Simulation summary

## AgGa4AlTe8 (P-42m)
GGA-PBEsol results
shear modulus (Hill average): 17.17 GPa
Young's modulus (Hill average): 43.98 GPa
elastic constant C11: 52.29 GPa
elastic constant C12: 32.15 GPa
elastic constant C13: 23.04 GPa

## nickel monoaluminide (110)–sodium fluoride (001) (rock salt type) interface
r2SCAN+rVV10 with HSE06 band edges results
electron barrier: 3.10 eV

## Ti$_2$TaIr (No. 131)
r²SCAN results
colour CIELAB (L*): 84
colour CIELAB (a*): -3
colour CIELAB (b*): 5
colour CIELAB (C*): 6

## Sc$_2$MgSi$_2$ (No. 127)
r²SCAN results
electrons per atom (filled shells, Sc 3d): 2.0
band centre from the Fermi level (filled shells, Sc 3d): -1.81 eV
electrons per atom (filled shells, Si 3p): 3.4
band centre from the Fermi level (filled shells, Si 3p): -2.97 eV

## VCl$_4$ (No. 2)
r2SCAN+U+rVV10 results
bulk modulus: 9 GPa

## Na2Ba6Ru2V2O17 (P63/mmc)
r²SCAN results
formation energy: -2.6 eV/atom

## Li$_3$Ag$_2$Ge$_3$ (No. 224)
r2SCAN with spin–orbit coupling results
remark: The undoped crystal's own electrons and holes change the coefficient by 10 μV/K or more up to 10²¹ per cm³ at 300 K, up to 10²¹ at 600 K and up to 10²¹ at 900 K, and the second set's often at heavier doping and lower temperature too. Those values, of which some even have their sign reversed, hang on the overlap, and on giving electrons and holes the same relaxation time. r2SCAN can close a real gap. HSE06 gives these bands no gap
undoped Seebeck coefficient with scattering by density of states (300 K): -6 μV/K
undoped Seebeck coefficient with scattering by density of states (600 K): 4 μV/K
undoped Seebeck coefficient with scattering by density of states (900 K): 10 μV/K

## MgZr2Ga (P4/mmm)
PET-MAD-S 1.6 (machine-learned potential) results
lowest optical phonon at the zone centre (negative if imaginary): 140.2 cm⁻¹

## tetragonal yttrium phosphate (110)/4H silicon carbide (10$\bar{1}$0) stack
r2SCAN+rVV10 with HSE06 band edges results
valence offset (film less substrate): -3.48 eV
conduction offset (film less substrate): 1.25 eV

## LaPdAsO (No. 129)
r²SCAN results
interband ε2 (3 eV): 11
interband ε2 (5 eV): 4.7

## Sr$_2$N$_2$S (No. 141)
r²SCAN results
largest atomic moment: 0.27 μB
magnetisation: 0.00 T
lead of parallel spins over the best other order: -110 meV per magnetic atom

## Pt$_5$In$_2$Ga (No. 55)
r²SCAN results
mean distance from In to its 12 nearest neighbours: 2.876 Å

## BaAuTeF (No. 129), holes
r2SCAN with spin–orbit coupling results
remark: The undoped crystal's own electrons and holes change the coefficient by 10 μV/K or more up to 10¹⁸ per cm³ at 900 K, and the second set's often at heavier doping and lower temperature too. Those values hang on the gap, and on giving electrons and holes the same relaxation time. r2SCAN usually makes a gap too narrow. HSE06 gives these bands a gap of 1.33 eV
Seebeck coefficient at 300 K (doping 1e+18 per cm³): 508 μV/K
Seebeck coefficient at 300 K (doping 1e+19 per cm³): 310 μV/K
Seebeck coefficient at 300 K (doping 1e+20 per cm³): 126 μV/K
Seebeck coefficient at 300 K (doping 1e+21 per cm³): 40 μV/K

## Ca2CdP2 (Cmc21)
r²SCAN results
mean on site force constant (Ca): 74 N/m
mean on site force constant (Cd): 97 N/m
mean on site force constant (P): 105 N/m

## Ba$_2$RhP (No. 160)
r2SCAN+rVV10 results
field gradient Vzz (Rh): 10.7 ×10²¹ V/m²
field gradient's asymmetry (Rh): 0.00
field gradient Vzz (P): -3.85 ×10²¹ V/m²
field gradient's asymmetry (P): 0.00

## Tl$_2$PbI$_2$Br$_2$ (No. 139)
r2SCAN+rVV10 results
electron mass (in the ab plane): 0.21 m_e

## Cu$_3$TaSe$_3$S (No. 160)
r²SCAN results
remark: signs depend on the cell's orientation
Pockels coefficient (r22): -0.77 pm/V
Pockels coefficient (r33): 0.75 pm/V
Pockels coefficient (r51): -0.27 pm/V
Pockels coefficient (r13): -0.19 pm/V

## ZrTi3 (Pmm2)
r²SCAN results
field gradient Vzz (Zr): 4.61 ×10²¹ V/m²
field gradient's asymmetry (Zr): 0.82
quadrupole coupling size (Zr): 19.6 MHz
highest NQR line (Zr): 5.34 MHz

## LaPS (No. 62), -1.5% [100] uniaxial strain
r²SCAN results
mean electron effective mass: 0.35 m_e

## LiPdO$_2$ (No. 2)
r2SCAN shifted to the HSE06 gap results
refractive index at 589 nm (at 8° from b): 2.63
refractive index at 589 nm (at 23° from a): 2.83
refractive index at 589 nm (at 11° from c): 3.91

## Li$_2$GeSe$_2$Te (No. 44), -1.5% biaxial strain parallel to (001)
r²SCAN results
lowest optical phonon at the zone centre (negative if imaginary): 54.82 cm⁻¹
mean electronic relative permittivity: 5.789
long-wavelength refractive index (mean over directions): 2.406

## Y$_3$FeGe$_3$ (No. 12)
r²SCAN results
net magnetic moment: 0.0 μB/atom

## Li$_2$SnSe$_3$·7H$_2$O (No. 2)
r2SCAN+rVV10 results
nearest neighbours (O–H): 0.97 Å
nearest neighbours (Li–O): 1.89 Å
nearest neighbours (H–Se): 2.29 Å
nearest neighbours (Sn–Se): 2.47 Å

## Nb3Ru4Cu (I4/mmm)
r²SCAN results
superconducting gap: 0.21 meV
gap spread: 100 %
London penetration depth: 87 nm
coherence length: 230 nm
Sommerfeld coefficient with phonon enhancement: 10 mJ/(K² mol of formula units)
states of both spins at Fermi level: 0.37 per eV per atom